Computed values

PBEsol gives AcCa2HF6 (space group Imm2) a unit cell volume (Z = 2) of 262.4 Å³.
r2SCAN gives InRh2La2 (space group P4/mbm) a unit cell volume (Z = 2) of 234.1 Å³.
r2SCAN gives Rh5CrMg4 (space group P4/mmm) a unit cell volume (10 atoms) of 145.0 Å³ and a volume per atom of 14.50 Å³.
r2SCAN+rVV10 predicts that manganese(II) telluride (MnTe) (space group P2_1/m) has a unit cell volume (Z = 10) of 586.8 Å³ and a volume per atom of 29.34 Å³.
r2SCAN predicts that silver monoxide (AgO) (space group P4_2/mmc) has a unit cell volume (4 atoms) of 58.07 Å³.
SevenNet-0 (machine-learned potential) predicts that Lu2O2S (space group P-3m1) has a unit cell volume of 76.87 Å³, a number of atoms in the cell of 5 and a volume per atom of 15.37 Å³.
r2SCAN+rVV10 gives Sn2CuO3 (space group P-1) a unit cell volume of 949.7 Å³ and a number of atoms in the cell of 72.
r2SCAN+rVV10 gives Al3ScC3 (space group R3m) a unit cell volume (hexagonal axes, Z = 3) of 243.6 Å³ and a volume per atom of 11.60 Å³.
r2SCAN predicts that B1 indium(III) nitride has a unit cell volume of 101.3 Å³ and a number of atoms in the cell of 8.
SOGGA11 predicts that Zn2CuMg (space group I-4m2) has a unit cell volume of 127.6 Å³ and a number of atoms in the cell of 8.
PBEsol predicts that CaCs2Se2 (space group Ibam) has a unit cell volume of 808.7 Å³ and a number of formula units Z of 4.
N12 gives AuPtLaMg (space group R3m) a unit cell volume (hexagonal axes) of 263.7 Å³ and a number of formula units Z of 3.
r2SCAN+rVV10 predicts that Sb3O2ClF4 (space group P-1) has a unit cell volume of 350.0 Å³, a number of formula units Z of 2 and a volume per atom of 17.50 Å³.
r2SCAN+SOC predicts that Zn2Sr (space group I4_1/amd) has a unit cell volume (12 atoms) of 303.8 Å³.
LDA gives B2 RhTi (space group Pm-3m) a unit cell volume of 28.41 Å³ and a number of formula units Z of 1.
HSE06+D3(BJ) predicts that NbTaCSe2 (space group Cm) has a unit cell volume (Z = 6) of 485.6 Å³.
vdW-DF-C09 predicts that TiHfGe2 (space group Cmmm) has a unit cell volume of 137.9 Å³ and a number of atoms in the cell of 8.
r2SCAN+rVV10, at 300 K with vibrations gives NaCl-type ytterbium monoselenide a unit cell volume of 196.0 Å³ and a number of atoms in the cell of 8.
MACE-MPA-0 (machine-learned potential) predicts that Ba2LaNbO6 (space group C2/m) has a unit cell volume (20 atoms) of 333.5 Å³.
r2SCAN+rVV10 gives WHfK2O6 (space group Fm-3m) a unit cell volume of 513.2 Å³ and a number of atoms in the cell of 40.
PET-OMat-S (machine-learned potential) gives PbInCo3S2 (space group R-3m) a unit cell volume (hexagonal axes) of 345.7 Å³ and a number of formula units Z of 3.
MACE-MPA-0 (machine-learned potential) predicts that Ag2AuSb (space group P-6m2) has a unit cell volume of 82.16 Å³ and a number of atoms in the cell of 4.
HSE06 gives KMn2H7 (space group Cmmm) a unit cell volume (20 atoms) of 198.7 Å³.
r2SCAN gives Co4Mn2TaHfSb4 (space group I-4) a unit cell volume (24 atoms) of 417.8 Å³.
PBEsol gives zinc-blende beryllium telluride a unit cell volume (8 atoms) of 176.1 Å³.
PET-OMAD-S (machine-learned potential) predicts that RbCsH2 (space group P4/mmm) has a unit cell volume of 114.2 Å³, a number of formula units Z of 1 and a volume per atom of 28.55 Å³.
r2SCAN+rVV10 predicts that SnGe2S3 (space group Pmn2_1) has a unit cell volume (24 atoms) of 533.3 Å³.
r2SCAN+rVV10 gives SnSF2 (space group I-4) a unit cell volume (32 atoms) of 567.7 Å³ and a volume per atom of 17.74 Å³.
r2SCAN gives U2Co2In (space group P4/mbm) a unit cell volume (Z = 2) of 177.3 Å³.
SevenNet-l3i5+D3(BJ) (machine-learned potential) predicts that TlK2PO4 (space group I-42m) has a unit cell volume (Z = 2) of 285.7 Å³ and a volume per atom of 17.86 Å³.
LDA gives Cd3SeTe2 (space group I-4m2) a unit cell volume of 373.3 Å³ and a number of formula units Z of 2.
PET-OMat-S (machine-learned potential) predicts that Al2Ga2Sb3As (space group Pmm2) has a unit cell volume of 227.7 Å³ and a number of formula units Z of 1.